vdW-DF3-opt2 run on HfZrS2 (space group Pmma) finished: volume of the conventional unit cell = 136.7 Å³, number of formula units Z = 2
DFT-PBEsol run on W2GaC (space group Cm) finished: volume of the conventional unit cell (8 atoms) = 103.9 Å³, volume per atom = 12.98 Å³
PW91 run on Mg2SSe (space group P3m1) finished: volume of the conventional unit cell = 203.6 Å³, number of formula units Z = 2
DFT-r2SCAN run on ordered Mg0.5Hg0.5SnAs1.5P0.5 (space group P1) finished: volume of the conventional unit cell (8 atoms) = 218.3 Å³
DFT-HSE06 run on TaMoW8 (space group P-1) finished: volume of the conventional unit cell (Z = 1) = 159.5 Å³
DFT-r2SCAN run on Ti3In (space group Cmcm) finished: volume of the conventional unit cell (Z = 4) = 288.1 Å³, volume per atom = 18.00 Å³
DFT-r2SCAN run on Na3Sr3Sb2Bi (space group P-62m) finished: volume of the conventional unit cell = 291.6 Å³, number of atoms in the cell = 9
DFT-r2SCAN run on Y2CuZn (space group P4/mmm) finished: volume of the conventional unit cell = 86.83 Å³, number of formula units Z = 1
HSE12s run on MgRh4Zn2Ge (space group P4/mmm) finished: volume of the conventional unit cell = 108.0 Å³, number of atoms in the cell = 8
DFT-r2SCAN run on FeAl (space group Imma) finished: volume of the conventional unit cell = 102.1 Å³, number of formula units Z = 4
DFT-HSE06 run on Ca2LaTaO6 (space group R-3) finished: volume of the conventional unit cell (hexagonal axes, Z = 3) = 433.0 Å³
DFT-r2SCAN run on Cu2CdSiO2Te2 (space group C2) finished: volume of the conventional unit cell = 311.0 Å³, number of atoms in the cell = 16
HISS run on CdGa2Se4 (space group P-42m) finished: volume of the conventional unit cell (7 atoms) = 180.3 Å³, volume per atom = 25.76 Å³
DFT-r2SCAN run on Hf2C (space group P-3m1) finished: volume of the conventional unit cell (Z = 1) = 49.38 Å³
HSEsol run on Ba2Pt2Zn (space group R-3m) finished: volume of the conventional unit cell (hexagonal axes, Z = 3) = 500.3 Å³
DFT-r2SCAN run on YCo4 (space group I4/mmm) finished: volume of the conventional unit cell = 148.0 Å³, number of atoms in the cell = 10
DFT-r2SCAN run on NaNbN2 (space group P21/c) finished: volume of the conventional unit cell (16 atoms) = 197.0 Å³, volume per atom = 12.31 Å³
PET-OMat-S (machine-learned potential) run on Y6AlN7 (space group I4/mmm) finished: volume of the conventional unit cell (Z = 2) = 394.4 Å³
MACE-MPA-0 (machine-learned potential) run on MgCdCu3Si (space group P63mc) finished: volume of the conventional unit cell (12 atoms) = 176.4 Å³
DFT-r2SCAN run on Y2Hf3N6 (space group C2/m) finished: volume of the conventional unit cell = 299.9 Å³, number of atoms in the cell = 22, volume per atom = 13.63 Å³
DFT-PBEsol run on BaTiAs2 (space group Cmcm) finished: volume of the conventional unit cell = 402.9 Å³, number of formula units Z = 4
MACE-MPA-0 (machine-learned potential) run on LaMnIrP2 (space group F222) finished: volume of the conventional unit cell = 1001 Å³, number of formula units Z = 12
r2SCAN+rVV10 run on Ba2LaAg5Se6 (space group C2/m) finished: volume of the conventional unit cell = 726.3 Å³, number of atoms in the cell = 28
r2SCAN+D3(BJ) run on Ta2MoS4Te2 (space group P3m1) finished: volume of the conventional unit cell = 196.2 Å³, number of formula units Z = 1, volume per atom = 21.80 Å³
r2SCAN+U run on Sr2CrMoO6 (space group C2/m) finished: volume of the conventional unit cell = 241.0 Å³, number of formula units Z = 2
DFT-r2SCAN run on BaTa2O3(PO4)2 (space group R-3m) finished: volume of the conventional unit cell (hexagonal axes, Z = 3) = 706.6 Å³
DFT-r2SCAN run on SrAgZn2Ge (space group Imm2) finished: volume of the conventional unit cell (Z = 2) = 206.9 Å³
DFT-PBEsol run on Mg3Hg2Se5 (space group I-4m2) finished: volume of the conventional unit cell = 544.1 Å³, number of formula units Z = 2, volume per atom = 27.21 Å³
PET-OMat-S (machine-learned potential) run on AuCuSn2 (space group P-6m2) finished: volume of the conventional unit cell = 172.8 Å³, number of atoms in the cell = 8
rev-vdW-DF2 run on InB2N3 (space group R-3c) finished: volume of the conventional unit cell (hexagonal axes, Z = 6) = 399.0 Å³
DFT-r2SCAN run on CoIr3Pt8 (space group C2/m) (remark: doubtful) finished: volume of the conventional unit cell (Z = 2) = 354.0 Å³
DFT-r2SCAN run on L12 CrPt3 (space group Pm-3m) finished: volume of the conventional unit cell (Z = 1) = 59.15 Å³, volume per atom = 14.79 Å³